Computed values

At the r²SCAN+U level, monoclinic Co5V2O8(OH)4 in C2/m shows a number of 1s electrons per hydrogen atom in filled states of 0.3 and a H 1s-band center vs. VBM (occupied states) of -6.88 eV.

According to MACE-MPA-0 (machine-learned potential), tetragonal ScIrFeB2 in I-4m2 has a V/N of 11.4 Å³/atom.

According to r²SCAN, a Ta/AlN (000-1) Schottky junction has an interfacial energy σ of 1.99 J/m2.

According to r²SCAN, orthorhombic RhPtB in Pmn2_1 has a Rh-4d N(EF) per eV per Rh atom of 0.55, a Pt-5d N(EF) per eV per Pt atom of 0.30 and a B-2p N(EF) per eV per B atom of 0.067.

At the r²SCAN shifted to the HSE06 gap level, tetragonal Sr2CeTa2N6 in I4/mmm shows a zero-frequency electronic refractive index of 2.86, an ε∞ of 8.17, an optical constant n at 589 nm of 3.59, a double refraction at long wavelengths of 0.137, a birefringence Δn at 589 nm of 0.616 and a direct optical absorption onset E_onset at 1 μm⁻¹ of 1.87 eV.

According to HSE06+SOC, p-type carriers in orthorhombic Zr6O11 in Pmm2 has a peak relaxation-time-normalized power factor at 300 K of 4.1 ×10¹⁰ W/(m K² s), a peak relaxation-time-normalized power factor at 600 K of 7.7 ×10¹⁰ W/(m K² s) and a peak relaxation-time-normalized power factor at 900 K of 12 ×10¹⁰ W/(m K² s).

At the PBEsol+DMFT level, tetragonal ZnMn2Te4 in I4_1/amd shows a largest local d moment surviving at long times in the paramagnet of 3.892 Bohr magnetons and a largest unscreened (instantaneous) d-shell local moment of 4.003 Bohr magnetons.

At the r²SCAN+SOC level, monoclinic YAgMgTe3 in P2_1/m (remark: The undoped crystal's own electrons and holes change the coefficient by 10 μV/K or more up to 10¹⁸ per cm³ at 600 K and up to 10¹⁹ at 900 K, and the second set's often at heavier doping and lower temperature too. Those values, of which some even have their sign reversed, hang on the gap, and on giving electrons and holes the same relaxation time. r2SCAN usually makes a gap too narrow. HSE06 gives these bands a gap of 0.89 eV) shows an intrinsic Seebeck coefficient along the direction of highest electrical conductivity at 300 K of -836 μV/K, an intrinsic Seebeck coefficient along the direction of highest electrical conductivity at 600 K of -497 μV/K, an intrinsic Seebeck coefficient along the direction of highest electrical conductivity at 900 K of -371 μV/K, a Seebeck coefficient S of the undoped material at 300 K along the axis of second-highest conductivity of 256 μV/K and a Seebeck coefficient S of the undoped material at 900 K along the axis of second-highest conductivity of -73 μV/K.

According to r²SCAN, monoclinic Lu2V2O7 in C2/m has a formation energy from the elements of -3.21 eV atom⁻¹.

At the PET-OMAD-S (machine-learned potential) level, Cu6Sn2BiSb in P-6m2 shows a V/N of 17.9 Å³/atom.

At the HSE level, a chemically disordered alloy of Al1.25As0.75O3 in R-3c (remark: The cell didn't keep the structure that is given, since its atoms moved up to 2.1 Å from their sites, so its values are those of a distorted form; The semilocal gap was 0.09 eV narrower at other k-points than at the end members' valleys, so the gap is too wide by about that) shows a computed band-gap energy of 4.31 eV.

According to r²SCAN, orthorhombic RbBa2PaO5 in Immm has a distance between the nearest protactinium and oxygen atoms of 2.17 Å, a distance between the nearest barium and oxygen atoms of 2.58 Å and a distance between the nearest rubidium and oxygen atoms of 3.31 Å.

At the r²SCAN level, orthorhombic Nb4Sn2C in Pbam shows a DOS(EF) (with SOC) of 0.49 per eV per atom.

According to r²SCAN+rVV10, monoclinic SrPb2O2I2 in C2/m ((001) biaxial strain, ε∥ = +3%, ε⊥ = 0) has a strain energy Es of 11.85 meV per atom and a mean in-plane stress σ∥ (positive = tensile) of 2.086 GPa.

According to r²SCAN, the chalcopyrite ZnSiAs2 (1 0 2) surface has a surface formation energy of 0.81 J/m2.

According to r²SCAN+rVV10, tetragonal Na2HgSnSe4 in I-4 has a V/N of 29.8 Å³/atom.